Computed values

compound; symmetry; functional; result
lanthanum niobate (LaNbO₄); Cmc2₁, no. 36; DFT-r2SCAN; unit cell volume (Z = 4) 327.9 Å³
niobium dioxide (NbO₂); P2₁/c, no. 14; DFT-r2SCAN; "unit cell volume 140.6 Å³; number of formula units Z 4"
Al₄CoEu₂Ge₂; I4/mmm, no. 139; DFT-r2SCAN; "conventional cell volume (18 atoms) 350.1 Å³; volume per atom 19.45 Å³"
Co₃Mn₂Si; Cmmm, no. 65; DFT-PBEsol; "conventional cell volume 261.8 Å³; number of formula units Z 4"
Mg2MnTaO6; P21/m; r²SCAN+U; "cell volume 208.4 Å³; number of formula units Z 2; volume per atom 10.42 Å³"
wurtzite AlAs; P63mc; r²SCAN+rVV10; volume of the conventional unit cell (Z = 2) 90.92 Å³
HfIn₃Ti₂; P3̄m1, no. 164; PET-OMat-S (machine-learned potential); "unit cell volume (6 atoms) 122.9 Å³; volume per atom 20.48 Å³"
PtW; Pmma, no. 51; PET-OMat-S (machine-learned potential); "unit cell volume (4 atoms) 62.24 Å³; volume per atom 15.56 Å³"
AgCl₈K₃Mn₂; P3̄m1, no. 164; r²SCAN+U+rVV10; "conventional cell volume (14 atoms) 396.9 Å³; volume per atom 28.35 Å³"
Co₂Fe₂MnPd; P2/m, no. 10; MACE-MPA-0 (machine-learned potential); "cell volume 76.34 Å³; number of formula units Z 1"
AsGa₆Sb₅; Cm, no. 8; DFT-PBE; "volume of the unit cell 694.4 Å³; number of formula units Z 2; volume per atom 28.93 Å³"
tantalum metal (Ta); Cccm, no. 66; DFT-PBEsol; unit cell volume (12 atoms) 216.6 Å³